Computed values

| crystal | symmetry | theory | result |
|---|---|---|---|
| Ti2O3(SO4) | Ibam | r2SCAN+rVV10 | D_calc 3.38 g/cc; ΔE vs. competing phases 88 meV atom⁻¹; atomisation energy per atom 5.80 eV atom⁻¹ |
| GaAl3P2Sb2 | Cm | hybrid DFT (HSE06) | separation of the closest pair of atoms 2.369 angstrom |